DFT results

* Ga4 Ni3 Rh1(3$\bar{1}$$\bar{2}$1) surface [R3], nonmagnetic calculation: r2SCAN surface energy 1.6 J m⁻²
* Mg3Au2Zn4 [C2/m], (010) surface, 8.5 Å film: PBEsol surface energy 1.1 J m⁻²
* Nb2MoGa2 [P4/mbm], (101) surface, 10.9 Å film: BEEF-vdW (remark: doubtful: it includes the strain energy of another functional's geometry) surface energy 2.3 J m⁻²
* cubic lead fluoride(1 1 0) surface, terminated by half a plane of PbF$_2$, with PbF$_2$ beneath: r2SCAN surface energy 0.3 J m⁻²
* Ga4Al5BiSb6As2 [P1], (10-6) surface: r2SCAN surface energy 0.6 J m⁻²
* Bi1 H1 O12 P4(0 1 0) surface [P$\bar{1}$], terminated by H (out of HO), with O, O, P, O (out of HO) and PO beneath: r2SCAN surface energy 0.3 J m⁻²
* Ru4 Si1 V3(10$\bar{1}$1) surface [R$\bar{3}$m]: r2SCAN surface energy 2.7 J m⁻²
* C1 Hf3 N1(0 0 1) surface [C2/m]: r2SCAN surface energy 2.4 J m⁻²
* Ge19 In4 K4(1 1 0) surface [P$\bar{4}$3n]: r2SCAN surface energy 0.7 J m⁻²
* CuScCr4S8 [F-43m], (100) surface: r2SCAN (remark: may be polar) surface energy 0.6 J m⁻²
* Ga6 La1(1 0 1) surface [P4/nbm], 11.8-Å-thick slab: PBEsol surface energy 1.0 J m⁻²
* Al1 Pd2 Sr2(1 0 0) surface [Fdd2], 10.2-Å-thick slab: PBEsol surface energy 1.0 J m⁻²
* C2 Hf3 Sb2(0001) surface [R$\bar{3}$m]: r2SCAN surface energy 0.0 J m⁻²
* cobalt phosphosulfide (CoPS) [Pca2$_1$], (1 0 0) slab, 10.7-Å-thick slab: r2SCAN surface energy 1.4 J m⁻²
* Ca3 Ga2 O6(0 0 1) surface [I4/mmm], O-terminated, with Ca beneath: r2SCAN surface energy 1.1 J m⁻²
* Ce1 Pt1(0 1 0) surface [Cmcm], Ce-terminated, with Pt beneath: r2SCAN surface energy 0.9 J m⁻²
* Co2 Mo1 Si3 Ti3(0 1 0) surface [Amm2], 10.7-Å-thick slab: PBEsol surface energy 2.9 J m⁻²
* Al6 Rh1 Zn2(10$\bar{1}$0) surface [P$\bar{6}$2m], 18.4-Å-thick slab: r2SCAN surface energy 0.9 J m⁻²
* orthorhombic ZnSb [Pbca], (111) surface: r2SCAN surface energy 0.4 J m⁻²
* Al3 Ir1(0001) surface [P6$_3$/mmc]: r2SCAN surface energy 1.5 J m⁻²
* Ge3SbSe6 [P21/m], (10-2) surface, ending in Se over SbSe2: r2SCAN+rVV10 surface energy 0.2 J m⁻²
* As3 Ga5 Te3(1 3 0) surface [Cm]: r2SCAN+rVV10 surface energy 0.7 J m⁻²
* Na4 O3 Sn1(1 1 $\bar{1}$) surface [Cc]: r2SCAN surface energy 0.5 J m⁻²
* Ag2 Au3 Pd3(1 1 6) surface [I$\bar{4}$m2]: r2SCAN surface energy 1.3 J m⁻²
* Bi2 Se3 Sn2 Te2(0001) surface [P$\bar{3}$m1]: r2SCAN+rVV10 surface energy 0.1 J m⁻²
* zinc pyroarsenate (Zn$_2$As$_2$O$_7$) [C2/m], (1 1 0) slab: r2SCAN surface energy 0.5 J m⁻²
* Ga1 Hf3 N2(20$\bar{2}$1) surface [P6$_3$/mmc]: r2SCAN surface energy 1.9 J m⁻²
* BaYCo4P4 [P4/mmm], (101) surface, 3.5 Å film: PBEsol+SOC surface energy 1.5 J m⁻²
* Ca2 Mg1 Mn2 O2 P2(1 0 6) surface [I4/mmm]: r2SCAN (remark: perhaps lowered by a distortion) surface energy 1.4 J m⁻²
* Sn3 Ti5(0001) surface [P6$_3$/mcm]: r2SCAN surface energy 1.5 J m⁻²
* Fe1 Hf1 Te1(1 1 0) surface [F$\bar{4}$3m], nonmagnetic calculation: r2SCAN surface energy 1.6 J m⁻²
* N6 Nd1 Pr1 W2(1 1 2) surface [Pc]: r2SCAN (remark: may be polar) surface energy 1.6 J m⁻²